Calculated properties

With r2SCAN + spin-orbit coupling, we obtain for vanadium oxytrifluoride in Pc, monoclinic a VB spin splitting of 3 meV and a SOC-induced conduction-band spin splitting of 5 meV. Calculations on Ba₄Ta₂WO₁₂ in R3m, rhombohedral with r2SCAN + spin-orbit coupling yield a VB spin splitting of 0.00 meV, a SOC-induced conduction-band spin splitting of 0.00 meV and a conduction band spin splitting parameter αc of 0.13 eV Å. Calculations on Ag₆HgF₈ in R-3, rhombohedral with r2SCAN + spin-orbit coupling yield a VB spin splitting of 0.00 meV, a VB spin-splitting coefficient α of 0.00 eV Å, a SOC-induced conduction-band spin splitting of 0.00 meV and a conduction band spin splitting parameter αc of 0.00 eV Å. With r2SCAN + spin-orbit coupling, we obtain for NH6PO4 in I-42d a VB spin splitting of 11 meV and a SOC-induced conduction-band spin splitting of 0.00 meV. With r2SCAN + spin-orbit coupling, we obtain for LiMgInF₆ in P4₂nm, tetragonal a VB spin splitting of 0.00 meV and a SOC-induced conduction-band spin splitting of 0.00 meV. With r2SCAN + spin-orbit coupling, we obtain for K4TiS4 in P42/nmc a VB spin splitting of 0.00 meV, a VB spin-splitting coefficient α of 0.00 eV Å, a SOC-induced conduction-band spin splitting of 0.00 meV and a conduction band spin splitting parameter αc of 0.00 eV Å. With r2SCAN + spin-orbit coupling, we obtain for Bi₆ZnO₈(SO₄)₂ in C2, monoclinic a VB spin splitting of 5 meV, a SOC-induced conduction-band spin splitting of 80 meV and a conduction band spin splitting parameter αc of 0.51 eV Å. With r2SCAN + spin-orbit coupling, we obtain for CdH₂P₂O₇ in C2/c, monoclinic a VB spin splitting of 0.00 meV, a VB spin-splitting coefficient α of 0.00 eV Å, a SOC-induced conduction-band spin splitting of 0.00 meV and a conduction band spin splitting parameter αc of 0.00 eV Å. With r2SCAN + spin-orbit coupling, we obtain for K₂Na₃TlCl₆ in C2/m, monoclinic a VB spin splitting of 0.00 meV, a VB spin-splitting coefficient α of 0.00 eV Å, a SOC-induced conduction-band spin splitting of 0.00 meV and a conduction band spin splitting parameter αc of 0.00 eV Å. With r2SCAN + spin-orbit coupling, we obtain for C16H8F6O6S2 in P-1 a VB spin splitting of 0.00 meV, a VB spin-splitting coefficient α of 0.00 eV Å, a SOC-induced conduction-band spin splitting of 0.00 meV and a conduction band spin splitting parameter αc of 0.00 eV Å. With r2SCAN + spin-orbit coupling, we obtain for C₂₄H₂₆N₄O₁₄Zn in P-1, triclinic a VB spin splitting of 0.00 meV, a VB spin-splitting coefficient α of 0.00 eV Å, a SOC-induced conduction-band spin splitting of 0.00 meV and a conduction band spin splitting parameter αc of 0.00 eV Å. Calculations on Y₂AgP₂O in C2/m, monoclinic with r2SCAN + spin-orbit coupling yield a VB spin splitting of 0.00 meV, a VB spin-splitting coefficient α of 0.00 eV Å, a SOC-induced conduction-band spin splitting of 0.00 meV and a conduction band spin splitting parameter αc of 0.00 eV Å.